| formula | symmetry | system | functional | remark | result |
|---|---|---|---|---|---|
| In (101) deposited on rhenium diboride-type ReB2 (10−10) | - | - | r²SCAN+rVV10 | - | reversible work per unit area to separate the interface into two free surfaces 2.53 J/m²; work of adhesion W_ad (at most 2γ_metal) 1.03 J/m²; Young–Dupré contact angle 0 degrees; interfacial spacing d 2.17 Å |
| CmAuAl4Ge2 | No. 166 | - | r2SCAN | - | absorption cross section per unit volume of a small sphere in water from 400 to 700 nm 10 μm²/μm³; absorption cross section per unit volume of a small sphere in water from 700 to 1350 nm 5.3 μm²/μm³ |
| amorphous P11Si7Se82 | - | - | r2SCAN | a learned potential made the glass | static dielectric constant 9.067 |
| CdHg3TeSSe2 | No. 38 | - | SevenNet-0 (machine-learned potential) | - | bulk elastic modulus 40 GPa |
| Ca2Ni3CuSiGe | No. 156 | - | AM05 | - | density of states N(E) averaged over approximately E_F ± 0.2 eV 0.516 states/eV per atom |
| Pd3Nb2S8 | P-3m1 | - | r²SCAN+SOC | doubtful | orientationally averaged effective hole mass (harmonic average) 2.737 m_e |
| L12 scandium trialuminide | - | - | HSE06 | - | calculated band gap E_g 0.0 eV |
| WMo3 | No. 10 | - | r2SCAN | - | intrinsic resistivity at 300 K 6 micro-ohm cm |
| α-quartz silica | No. 154 | hafnium-sulfur pair (HfSi–SO) | PBE0 | some electrons of Hf_Si–S_O(-2) may be the host's own; the host may rearrange around Hf_Si–S_O(-2) | (0/2−) thermodynamic transition level above the valence band edge 7.47 eV |
| lithium hexahydroxoplatinate(IV) | No. 14 | - | r2SCAN | - | b-axis electron effective mass 1.1 m_e; electron effective mass along a 1.6 m_e |
| rutile GeO2 | P42/mnm | N on O's site next to Si on Ge's site | HSE06 | N_O–Si_Ge(+4) has rearranged away from the named sites; the host may rearrange around N_O(+4) | complex binding energy for N_O•••• + Si_Ge× -> (N_O–Si_Ge)•••• (> 0 is attractive) 1.71 eV |
| Al4AsSb3 | No. 25 | - | PBEsol | - | G_Hill 31.10 GPa; Young's modulus (Voigt–Reuss–Hill average) 79.03 GPa; ν (Hill average) 0.271; theoretical Vickers hardness (H_v, empirical model) 4.696 GPa; longitudinal wave speed c_L in a polycrystal 4.887 km/s |